DFT results

Task: estimate the r2SCAN+rVV10 with HSE06 band edges result for I4/mmm Cs2HgO2(001) on P63/mmc MoTe2(0001).
Answer: valence offset (film less substrate) 0.20 eV and conduction offset (film less substrate) 2.40 eV

Task: estimate the r2SCAN+rVV10 with HSE06 band edges result for CuGaS2(110)/Y2SiO5(20-1).
Answer: valence offset (film less substrate) 2.98 eV and conduction offset (film less substrate) -1.40 eV